{"compound": "In₂CuAgPt₄", "space_group": "P4/mmm", "method": "DFT (LDA)", "unit cell volume (8 atoms) [Å³]": 123.5}
{"compound": "InSc₆N₇", "space_group": "I4/mmm", "method": "DFT-HSE06", "cell volume (28 atoms) [Å³]": 321.7}
{"compound": "Sr2LaSbO6", "space_group": "Fm-3m", "method": "DFT-r2SCAN", "cell volume V (40 atoms) [Å³]": 628.8}
{"compound": "Sn₄LiNaAs₄", "space_group": "P2/m", "method": "DFT-r2SCAN", "volume of the conventional unit cell (10 atoms) [Å³]": 250.8}
{"compound": "Bi₂Ag₃PSe₆", "space_group": "P-3m1", "method": "DFT-PBE", "unit cell volume (Z = 1) [Å³]": 283.1, "volume per atom [Å³]": 23.59}
{"compound": "Al₃Nb", "space_group": "R-3m", "method": "DFT-PBEsol", "unit cell volume (hexagonal axes) [Å³]": 187.0, "number of atoms in the cell": 12}
{"compound": "C40 VSi₂", "method": "revTPSS", "volume of the unit cell (9 atoms) [Å³]": 111.7}
{"compound": "VAsBr", "space_group": "Cmmm", "method": "MACE-MPA-0 (machine-learned potential)", "remark": "doubtful: it relaxed to a cell whose proportions differ from the given one's by over 8%", "unit cell volume [Å³]": 280.4, "number of atoms in the cell": 12, "volume per atom [Å³]": 23.36}